DFT results

compound & space group & functional & result \\
\hline
orthorhombic Cl$_{5}$La$_{3}$O$_{4}$Ti & Pnma, no. 62 & r2SCAN & average net Bader charge per La atom 2.18 e; average net Bader charge per Ti atom 2.30 e; average net Bader charge per O atom -1.26 e; average net Bader charge per Cl atom -0.76 e \\
BaVO2(PO4) & P21/c & r2SCAN & average net Bader charge per Ba atom 1.72 e; average net Bader charge per V atom 2.32 e; average net Bader charge per P atom 3.86 e; average net Bader charge per O atom -1.32 e \\
orthorhombic H$_{2}$STh & Pmmn, no. 59 & r2SCAN & average net Bader charge per Th atom 2.37 e; average net Bader charge per H atom -0.59 e; average net Bader charge per S atom -1.19 e \\
hexagonal MgSn$_{3}$ & P6$_{3}$/mmc, no. 194 & r2SCAN & average net Bader charge per Mg atom 1.43 e; average net Bader charge per Sn atom -0.48 e \\
orthorhombic C$_{2}$H$_{5}$N$_{2}$Cl & Cmc2$_{1}$, no. 36 & r²SCAN+rVV10 & average net Bader charge per C atom 0.69 e; average net Bader charge per H atom 0.36 e; average net Bader charge per N atom -1.22 e; average net Bader charge per Cl atom -0.76 e \\
tetragonal CIrLaN & P4/nmm, no. 129 & r2SCAN & average net Bader charge per La atom 1.69 e; average net Bader charge per Ir atom -0.12 e; average net Bader charge per C atom 0.02 e; average net Bader charge per N atom -1.59 e \\
C10H12N2O6SZn & C2/c & r²SCAN+rVV10 & average net Bader charge per N atom -1.34 e; average net Bader charge per H atom 0.28 e; average net Bader charge per Zn atom 1.40 e; average net Bader charge per C atom 0.21 e; average net Bader charge per O atom -1.37 e; average net Bader charge per S atom 4.06 e \\
triclinic C$_{30}$H$_{22}$Cl$_{4}$CuN$_{8}$O$_{4}$ & P$\bar{1}$, no. 2 & r²SCAN+rVV10 & average net Bader charge per Cu atom 1.20 e; average net Bader charge per C atom 0.35 e; average net Bader charge per O atom -1.21 e; average net Bader charge per N atom -0.94 e; average net Bader charge per H atom 0.07 e; average net Bader charge per Cl atom -0.21 e \\
monoclinic AgHfO$_{7}$Si$_{2}$ & C2, no. 5 & r2SCAN & average net Bader charge per Ag atom 1.09 e; average net Bader charge per Hf atom 2.80 e; average net Bader charge per Si atom 3.33 e; average net Bader charge per O atom -1.51 e \\
monoclinic AgCl$_{6}$RbZn$_{2}$ & C2/c, no. 15 & r²SCAN+rVV10 & average net Bader charge per Rb atom 0.88 e; average net Bader charge per Ag atom 0.61 e; average net Bader charge per Zn atom 1.18 e; average net Bader charge per Cl atom -0.64 e \\
trigonal CHfSbZr & P$\bar{3}$m1, no. 164 & r2SCAN & average net Bader charge per Hf atom 1.70 e; average net Bader charge per Zr atom 1.64 e; average net Bader charge per C atom -2.24 e; average net Bader charge per Sb atom -1.10 e \\
TiNb2V & P4/mmm & r2SCAN & average net Bader charge per Ti atom 0.78 e; average net Bader charge per Nb atom -0.44 e; average net Bader charge per V atom 0.10 e \\